Calculated properties

| compound | symmetry | functional | result |
|---|---|---|---|
| HgZn4SSe4 | R3m | optB88-vdW | cell volume (hexagonal axes, 30 atoms) 734.7 Å³ |
| TiW2Mn | F-43m | DFT (PBEsol) | volume of the conventional unit cell 228.0 Å³; number of formula units Z 4 |
| SnAl$_2$CaO$_6$ | R32 | CHGNet 0.3.0+D3(BJ) (machine-learned potential) | volume of the unit cell (hexagonal axes, 30 atoms) 303.5 Å³ |
| Ti3NiIr2In2Ga | Amm2 | r2SCAN meta-GGA | unit cell volume 285.5 Å³; number of formula units Z 2 |
| HfCa$_5$SrO$_8$ | Immm | MACE-MPA-0 (machine-learned potential) | cell volume V 458.0 Å³; number of atoms in the cell 30 |
| Sn$_2$GeSSe$_5$ | P3m1 | DFT-LDA | unit cell volume 206.1 Å³; number of atoms in the cell 9; volume per atom 22.90 Å³ |
| ZnCd$_2$MgS$_4$ | Pm | r2SCAN meta-GGA | volume of the unit cell 185.2 Å³; number of atoms in the cell 8; volume per atom 23.15 Å³ |
| TiZr$_2$HfO$_8$ | I$\bar{4}$2m | DFT (PBEsol) | cell volume 259.9 Å³; number of formula units Z 2 |
| BiTaY$_2$O$_8$ | I$\bar{4}$m2 | r2SCAN meta-GGA | conventional cell volume (24 atoms) 363.5 Å³; volume per atom 15.15 Å³ |
| Ga$_2$Se$_2$S | Cm | DFT (PBEsol) | unit cell volume 511.5 Å³; number of formula units Z 4; volume per atom 25.57 Å³ |
| Y5Ni2 | C2/c | r2SCAN meta-GGA | volume of the unit cell 718.5 Å³; number of atoms in the cell 28 |
| AlCdSbSe | R3m | MACE-MPA-0+D3(BJ) (machine-learned potential) | unit cell volume (hexagonal axes, 12 atoms) 342.1 Å³; volume per atom 28.51 Å³ |
| Ga$_3$CuAs$_2$Te$_2$ | P$\bar{4}$m2 | MS2 | cell volume V 198.1 Å³; number of formula units Z 1 |
| fcc Ti | - | MACE-MPA-0 (machine-learned potential) | cell volume 69.56 Å³; number of atoms in the cell 4 |
| MnK$_2$CsH$_6$ | I4/mmm | r2SCAN meta-GGA | unit cell volume (20 atoms) 317.4 Å³ |
| Co$_7$Fe$_6$V$_2$Ta$_{11}$ | R$\bar{3}$m | DFT (PBE) | volume of the conventional unit cell (hexagonal axes) 1087 Å³; number of atoms in the cell 78; volume per atom 13.93 Å³ |
| Cs3Bi | Fm-3m | PET-OMAD-S+D3(BJ) (machine-learned potential) | unit cell volume (16 atoms) 698.2 Å³ |
| CdSb$_2$ | I4$_1$22 | r²SCAN+rVV10 | unit cell volume 377.3 Å³; number of atoms in the cell 12 |
| NbTl$_2$RbSe$_4$ | I$\bar{4}$2m | AM05 | unit cell volume (Z = 2) 523.2 Å³ |
| Rh$_4$As$_4$Te$_3$S | Cm | r2SCAN meta-GGA | cell volume 473.0 Å³; number of atoms in the cell 24 |
| MoRuCN | Amm2 | PET-OMat-S (machine-learned potential) | unit cell volume 163.1 Å³; number of formula units Z 4; volume per atom 10.20 Å³ |
| Al$_6$P$_2$As$_3$Sb | Pmm2 | r2SCAN meta-GGA | cell volume V 276.4 Å³; number of formula units Z 1 |
| MoGa$_2$O$_6$ | P4$_2$/mnm | r²SCANh | volume of the conventional unit cell (18 atoms) 183.8 Å³; volume per atom 10.21 Å³ |
| Ba2CoMoO6 | Fm-3m | r2SCAN meta-GGA | unit cell volume (Z = 4) 522.8 Å³; volume per atom 13.07 Å³ |